Computed values

C15H12N2O3 (P21) by r2SCAN+rVV10 → DOS effective mass md* of the conduction band 6.3 m_0, effective conduction band density of states (300 K) 4e+20 cm⁻³, energy offset of the second conduction band from the first 0.00 eV, effective mass of holes 18 m_0, hole DOS effective mass 12 m_0, Nv at 300 K 1.1e+21 cm⁻³
Ti2ON2 (P1, #1) by DFT-r2SCAN → DOS effective mass md* of the conduction band 0.97 m_0, effective conduction band density of states (300 K) 2.4e+19 cm⁻³, energy offset of the second conduction band from the first 0.64 eV, effective mass of holes 2.1 m_0, hole DOS effective mass 3.5 m_0, Nv at 300 K 1.7e+20 cm⁻³
SrMg(SO4)2 (R-3) by DFT-r2SCAN → DOS effective mass md* of the conduction band 0.49 m_0, effective conduction band density of states (300 K) 8.6e+18 cm⁻³, energy offset of the second conduction band from the first 1.40 eV, effective mass of holes 6.6 m_0, hole DOS effective mass 11 m_0, Nv at 300 K 9.6e+20 cm⁻³
CsRbPdS2 (Imm2) by r2SCAN+rVV10 → DOS effective mass md* of the conduction band 4.1 m_0, effective conduction band density of states (300 K) 2.1e+20 cm⁻³, energy offset of the second conduction band from the first 2.14 eV, effective mass of holes 1.4 m_0, hole DOS effective mass 1.5 m_0, Nv at 300 K 4.5e+19 cm⁻³
NaSeH (R3m, #160) by DFT-r2SCAN → DOS effective mass md* of the conduction band 0.29 m_0, effective conduction band density of states (300 K) 3.9e+18 cm⁻³, energy offset of the second conduction band from the first 3.41 eV, effective mass of holes 1.1 m_0, hole DOS effective mass 5.3 m_0, Nv at 300 K 3.1e+20 cm⁻³
aluminum plutonium sulfide (AlPu3S6) (Cmc21, #36) by DFT-r2SCAN → DOS effective mass md* of the conduction band 8.3 m_0, effective conduction band density of states (300 K) 6e+20 cm⁻³, separation between the lowest conduction band and the next one of the same spin 0.00 eV, effective mass of holes 28 m_0, hole DOS effective mass 11 m_0, Nv at 300 K 9.4e+20 cm⁻³
barium silver hafnium fluoride (BaAg2HfF8) (P2/m, #10) by DFT-r2SCAN → DOS effective mass md* of the conduction band 0.59 m_0, effective conduction band density of states (300 K) 1.2e+19 cm⁻³, energy offset of the second conduction band from the first 2.02 eV, effective mass of holes 7.7 m_0, hole DOS effective mass 14 m_0, Nv at 300 K 1.3e+21 cm⁻³
indium sesquioxide (R3m, #160) by DFT-r2SCAN → DOS effective mass md* of the conduction band 0.18 m_0, effective conduction band density of states (300 K) 1.9e+18 cm⁻³, energy offset of the second conduction band from the first 4.02 eV, effective mass of holes 2.5 m_0, hole DOS effective mass 10 m_0, Nv at 300 K 7.9e+20 cm⁻³
Cr2SiO4 (Fddd) by r2SCAN+U → DOS effective mass md* of the conduction band 2.0 m_0, effective conduction band density of states (300 K) 6.8e+19 cm⁻³, separation between the lowest conduction band and the next one of the same spin 0.06 eV, effective mass of holes 5.3 m_0, hole DOS effective mass 12 m_0, Nv at 300 K 1e+21 cm⁻³
barium arsenide (P-3m1, #164) by r2SCAN+rVV10 → DOS effective mass md* of the conduction band 0.62 m_0, effective conduction band density of states (300 K) 1.2e+19 cm⁻³, energy offset of the second conduction band from the first 1.56 eV, effective mass of holes 0.49 m_0, hole DOS effective mass 0.64 m_0, Nv at 300 K 1.3e+19 cm⁻³
rubidium magnesium zinc bromide (RbMgZnBr5) (C2/c, #15) by r2SCAN+rVV10 → DOS effective mass md* of the conduction band 0.34 m_0, effective conduction band density of states (300 K) 5e+18 cm⁻³, energy offset of the second conduction band from the first 0.70 eV, effective mass of holes 3.2 m_0, hole DOS effective mass 4.7 m_0, Nv at 300 K 2.6e+20 cm⁻³
europium oxyfluoride (R-3m, #166) by DFT-r2SCAN → DOS effective mass md* of the conduction band 9.3 m_0, effective conduction band density of states (300 K) 7.1e+20 cm⁻³, separation between the lowest conduction band and the next one of the same spin 0.00 eV, effective mass of holes 11 m_0, hole DOS effective mass 7.3 m_0, Nv at 300 K 5e+20 cm⁻³